HSE06 gives HfO$_{5}$Ti$_{2}$ [Cmcm] a maximum on-site magnetic moment of 0.68 μ_B, a spontaneous magnetization of 0.00 T and an E(lowest non-FM order) − E(FM) of -9 meV per magnetic atom.
r2SCAN predicts that IrPt$_{3}$ [R$\bar{3}$m] has a CIELAB lightness of 90, a CIELAB red-green coordinate a* of 0.00, a CIE 1976 b* coordinate of 3 and a colour coordinate C* (CIELAB) of 3.
r2SCAN gives BLiS$_{2}$ [I$\bar{4}$2d] (remark: without LO-TO splitting) a top zone-centre optical mode of 685 1/cm.
r²SCAN with HSE06 band edges predicts that V$_\text{O}$ in Ruddlesden-Popper Al$_{2}$La$_{2}$O$_{7}$Sr (at (0, 0, 0.5) on the 2b Wyckoff position) (remark: further charges may be stable) has an unpaired electron count at charge +2 of 0.00, an unpaired electron count at charge +1 of 1 and an unpaired electron count at charge 0 of 0.00.
r2SCAN gives AgAu$_{2}$O$_{4}$ [I4$_{1}$/a] an elastic constant C$_{16}$ of 10.7 GPa.
r2SCAN predicts that B$_{6}$GaO$_{12}$PZn$_{3}$ [R3m] has a specific heat capacity at constant volume c$_{V}$ (T = 298 K) of 0.588 J/(g K).
r²SCAN+rVV10 gives Cl$_{4}$NaOTa [C2] a net magnetization of 0.0 μ_B/atom.
r2SCAN predicts that Ga$_{4}$LaY [I$\bar{4}$m2] has an elastic constant C$_{11}$ of 128 GPa, an elastic constant C$_{12}$ of 54.2 GPa, an elastic constant C$_{13}$ of 39.9 GPa, an elastic constant C$_{33}$ of 182 GPa, an elastic constant C$_{44}$ of 56.0 GPa and an elastic constant C$_{66}$ of 59.5 GPa.
PBEsol gives cubic double perovskite Ba$_{2}$NbO$_{6}$Y ((001)-plane biaxial strain: +0.8%) (remark: doubtful) a hole effective mass (harmonic mean over directions) of 1.418 m_0.
GAM predicts that CuOPTh [P4/nmm] ((110)-plane biaxial strain: +1%) has an average volume per atom of 16 Å^3/atom.
r2SCAN predicts that CrCuGa$_{2}$Ir$_{4}$ [P4/mmm] has a calculated electronic band gap E$_{g}$ with SOC included of 0.00 eV.
r²SCAN+rVV10 gives P4$_{2}$/mnm molybdenum dioxide (100) on Pm$\bar{3}$m strontium titanate (100) (remark: this method failed a lab check: work of separation) a work of separation W$_{sep}$ of 1.07 J m⁻².